{"formula": "BaSiO3", "sg": "P212121", "case": "at 300 K", "xc": "r2SCAN meta-GGA", "κ-weighted median phonon speed [km s⁻¹]": 2.3}
{"formula": "BaAg2SiTe2Se2", "sg": "C2, No. 5", "xc": "r2SCAN+rVV10", "energy above hull (E_hull) [meV per atom]": 47, "cohesive energy [eV per atom]": 3.73, "theoretical density [g/cc]": 5.79, "E_form (SOC) [eV per atom]": -0.747}
{"formula": "C18H18INOS", "sg": "P-1, No. 2", "xc": "r2SCAN+rVV10", "volume per atom [Å³/atom]": 10.4}
{"formula": "Hf3Ir7Si4", "sg": "C2/m, No. 12", "xc": "r2SCAN meta-GGA", "resistivity × MFP, worst axis [×10⁻¹⁶ Ω m²]": 31.3}
{"formula": "romarchite (SnO)", "case": "F–Y complex (FO–YSn)", "xc": "HSE06 hybrid DFT", "remark": "F_O–Y_Sn(+2) has rearranged away from the named sites; shallow levels aren't counted", "most positive stable net charge [e]": 2}
{"formula": "Na3Y(PO4)2", "sg": "C2/m, No. 12", "xc": "r2SCAN meta-GGA", "Y 4d orbital occupancy per atom": 1.1, "occupied Y 4d band centre relative to the VBM [eV]": -3.44, "P 3p orbital occupancy per atom": 1.1, "occupied P 3p band centre relative to the VBM [eV]": -4.78, "O 2p orbital occupancy per atom": 5.1, "occupied O 2p band centre relative to the VBM [eV]": -2.45}
{"formula": "Bi6GaNb3O18", "sg": "P1, No. 1", "xc": "r2SCAN meta-GGA", "bulk modulus −V(∂P/∂V) [GPa]": 75.1}
{"formula": "Ca3V2O8", "sg": "C2/m, No. 12", "xc": "HSE06 hybrid DFT", "calculated energy band gap [eV]": 5.16, "measured": "Ca3V2O8 (R3c): optical gap = 3.5 eV (fundamental absorption boundary, optical absorption)"}
{"formula": "cubic ZnS", "case": "substitutional C impurity at the S site (CS), defect formation energy minimized over growth conditions", "xc": "r2SCAN with HSE06 band edges", "ΔE_f(q = +2) with the Fermi energy at the VBM [eV]": 3.64, "ΔE_f(q = +1) with the Fermi energy at the VBM [eV]": 4.01, "ΔE_f(q = 0) with the Fermi energy at the VBM [eV]": 4.46, "ΔE_f(q = -1) with the Fermi energy at the VBM [eV]": 5.45}
{"formula": "chalcopyrite MgGeAs2", "xc": "r2SCAN+rVV10", "shear elastic modulus [GPa]": 29, "modulus of elasticity [GPa]": 75}
{"formula": "NiPdPt", "sg": "Cmcm, No. 63", "xc": "r2SCAN meta-GGA", "reflectance at a wavelength of 450 nm [%]": 64, "reflectance at a wavelength of 550 nm [%]": 67, "reflectance at a wavelength of 633 nm [%]": 70, "reflectance at a wavelength of 650 nm [%]": 71}
{"formula": "Sr2Sc2(B2O5)(BO3)2 (102)", "sg": "P-1, No. 2", "case": "O-terminated, with O and 2 O beneath, from the bulk band edges", "xc": "HSE06 hybrid DFT", "surface electron affinity χ [eV]": 0.48}
{"formula": "GdMg11FeSi11O36", "sg": "Pm, No. 6", "xc": "HSEsol", "theoretical density [g/cc]": 4.58, "energy relative to the most stable decomposition products [meV per atom]": 221}
{"formula": "RuCuAl2", "sg": "Cmmm, No. 65", "xc": "vdW-DF2", "mean density of states in a window of roughly ±0.2 eV centred on E_F [states/eV per atom]": 0.359}
{"formula": "AgSeO3", "sg": "P-1, No. 2", "xc": "HSE06 hybrid DFT", "largest unsigned sphere-projected magnetic moment among silver sites [Bohr magnetons]": 0.46, "largest unsigned sphere-projected magnetic moment among oxygen sites [Bohr magnetons]": 0.13}
{"formula": "a-Ge27Sb41Se32", "xc": "r2SCAN with HSE06's shift", "remark": "a learned potential made the glass", "index of refraction at 1550 nm": 4.695}
{"formula": "I-42m Cu2CdSnTe4(001) on Fm-3m Mg2Ge(110)", "xc": "r2SCAN+rVV10", "separation work [J m⁻²]": 0.81, "closest atomic contact across the interface [angstrom]": 2.37, "interfacial dipole [eV]": 0.52}
{"formula": "Y9Al3S2O", "sg": "P-3m1, No. 164", "xc": "DFT (PBEsol)", "calculated energy band gap [eV]": 0.00}
{"formula": "a-AlSiOxNy (Al:Si = 65:35, O:N = 50:50)", "xc": "r2SCAN+rVV10", "remark": "a learned potential made the glass", "Cahill minimum lattice thermal conductivity at 300 K [W/m-K]": 1.5, "high-temperature minimum thermal conductivity (Cahill model) [W/m-K]": 2.1, "longitudinal acoustic velocity [km s⁻¹]": 8.80, "shear-wave velocity V_S [km s⁻¹]": 4.98}
{"formula": "Ba4MgSi2N6", "sg": "Fddd, No. 70", "case": "Si antisite on the Mg site (SiMg)", "xc": "r2SCAN with HSE06 band edges", "remark": "further charges may be stable", "no. of unpaired electrons for defect charge +2": 0.00, "no. of unpaired electrons for defect charge +1": 1, "no. of unpaired electrons for defect charge 0": 0.00}
{"formula": "Sr3Ni", "sg": "Cmcm, No. 63", "xc": "r2SCAN+rVV10", "resistivity × MFP, worst axis [×10⁻¹⁶ Ω m²]": 66.6}
{"formula": "Ca3PdSn3", "sg": "C2/m", "xc": "r2SCAN meta-GGA", "resistivity × MFP, worst axis [×10⁻¹⁶ Ω m²]": 66.4}
{"formula": "a-Ga12Ge14Se74", "xc": "r2SCAN+D3", "remark": "a learned potential made the glass", "E_form [eV per atom]": -0.218}
{"formula": "BaSr2Mg2Ga2", "sg": "R-3m", "xc": "r2SCAN meta-GGA", "unscreened Drude plasma energy [eV]": 1.98, "minimum unscreened plasma energy over polarizations [eV]": 1.71, "first (lowest) plasmon energy [eV]": 10.08, "−Re(ε)/Im(ε) at a wavelength of 633 nm": 0.25, "solar-weighted absorptance of an optically thick sample [%]": 47, "T_vis of a 10 nm film [%]": 33}